DFT results

compound, space group, system, method, remark, result
Ba2PaP3, C2/m, -, r2SCAN+rVV10 shifted to the HSE06 gap, -, "index of refraction along b at a wavelength of 589 nm 3.62; refractive index at 589 nm for light polarized nearly perpendicular to the ab plane 3.59; n (λ = 589 nm, E at 7° to a) 3.99"
Pd5Pt4Ga4, I4/m, -, r2SCAN, -, density of states at the Fermi energy 0.36 per eV per atom
rhombohedral PdCoO2 (01-12)/monoclinic Ga2O3 (100) interface, -, -, r2SCAN+rVV10, this method failed a lab check: work of separation, work per unit area to separate the interface into two free surfaces 1.67 J/m^2
InTa4S8, P6_3/mmc, -, r2SCAN, -, width of the energy range where the principal components of Re ε differ in sign 0.61 eV; average imaginary part of the interband relative permittivity (800–2500 nm) 3.7
Li2MgCdP2, P-4m2, -, HSE06, -, CBM effective mass 0.31 m₀
KCuZrTe3, P2_1/m, -, r2SCAN, -, K0 25 GPa
RhO(OH), Pmn2_1, absolute temperature 600 K, r2SCAN, -, 50% thermal conductivity accumulation frequency 134 cm^-1; 90% thermal conductivity accumulation frequency 222 cm^-1
Li3SmSb2, P-3m1, "Fe on Li's site, site 2d at 1/3 2/3 0.15, in the growth that favours it most", r2SCAN with HSE06 band edges, further charges may be stable, defect formation energy at mid-gap 0.93 eV
AgBi2PO6, P2/m, -, PBEsol+D3(BJ), -, calculated energy band gap 0.24 eV
cubic NaTaO3, Pm-3m, -, r2SCAN, -, bandgap pressure coefficient αP 13.4 meV/GPa; calculated band-gap deformation potential dE_g/d ln V -2.86 eV; calculated dE_g^dir/d ln V -2.30 eV; bulk modulus under hydrostatic loading 213 GPa
RbKCu4Cl4I2, Pm, +4.5% biaxial (100) strain at constant perpendicular cell length, optB88-vdW, -, CBM effective mass 0.37 m₀
Ga4SnSb2Te, I-42m, "Se(Te) center, on 1 of 4 sublattice sites", BEEF-vdW, -, substitutional energy -0.23 eV